Calculated properties

crystal  space group  method  linear specific heat coefficient γ [mJ/(mol K²)]
CTi₃  Immm  PBEsol+DMFT  11.008